r2SCAN gives an a-SiO2/mostly crystalline HfO2 interface with a 75/25 La/Nb mixed-oxide layer (remark: a learned potential made the glass) a change in threshold voltage of -0.548 V, an increase in total thickness (Δd) of 3.030 Å and an energy per cation with respect to the bulk crystalline oxide of -0.492 eV. r2SCAN+rVV10 gives ZnO-Ga2O3-HfO2 glass (21.2 mol% Ga2O3 and 14.5 mol% HfO2, balance ZnO) (remark: a learned potential made the glass) a density ρ of 6.074 g cm⁻³, a Young's modulus of 106.627 GPa, an average cation coordination number of 4.583, an average bond distance of 1.972 Å and a formation energy of -2.062 eV atom⁻¹. r2SCAN + SOC gives CrGa2BiO6 (space group C2/c) a Cr orbital moment for magnetization along the b axis of -0.036 Bohr magnetons. r2SCAN predicts that NiAs-type cobalt(II) selenide (space group P63/mmc) has an imaginary part of the dielectric constant due to interband transitions at 3 eV of 5.0 and an imaginary part of the dielectric constant due to interband transitions at 5 eV of 5.8. HISS predicts that Zn2RuLa3 (space group P4/mmm) (-1.6% (001) biaxial strain) has a near-Fermi-level density of states (DOS, window half-width ≈ 0.2 eV) of 0.783 states/eV per atom, a strain energy of 3.076 meV atom⁻¹ and an average in-plane stress (tensile positive) of -1.362 GPa. r2SCAN gives Cu5Si2S7 (space group Cc) a PDOS(EF) of copper 3d orbitals per eV per atom of Cu of 0.73, a PDOS(EF) of silicon 3p orbitals per eV per atom of Si of 0.061 and a PDOS(EF) of sulfur 3p orbitals per eV per atom of S of 0.48. PET-OMat-S (machine-learned potential) predicts that LaIrGe2Sn (space group I4mm) has a ΔHf of -0.64 eV atom⁻¹. r2SCAN predicts that Ca2Pd6GeB (space group R-3m) has an electric field gradient Vzz at B of -0.06 ×10²¹ V/m², an EFG asymmetry (B) of 0.00, an absolute value of the nuclear quadrupole coupling constant of boron of 0.055 MHz and a highest zero-field quadrupole resonance frequency of the B nuclei of 0.028 MHz. HSE06 gives HP-bismuth oxide (space group P31c) a computed Eg (direct) of 2.73 eV, a density ρ of 9.48 g cm⁻³ and an energy above the convex hull of competing phases of 51 meV atom⁻¹. Measurements on Bi2O3 (α (bismite), P21/c) find a density of 9.371 g/cm³ (X-ray). Measurements on Bi2O3 (β, tetragonal, P-421c) find a band gap of 2.58 eV. HSE06 predicts that Cu_Ge in ilmenite-type zinc metagermanate (space group R-3) (substituted fraction x = 1/8) (remark: doubtful: the run may have ended in a false, metastable or unconverged electronic or spin state) has a computed largest eigenvalue gap in the neighborhood of the Fermi level of 1.863 eV and a computed energy gap between occupied and unoccupied states of 0.000 eV. the relaxation of a second structure type (r2SCAN) predicts that γ-silver iodide has an uncorrected DFT energy gap in the rock-salt (B1) phase of 1.19 eV. r2SCAN with HSE06 band edges predicts that Ag_Cd in zinc blende cadmium sulfide (space group F-43m) (remark: further charges may be stable) has an unpaired-spin count for q = 0 of 1 and an unpaired-spin count for q = -1 of 0.00.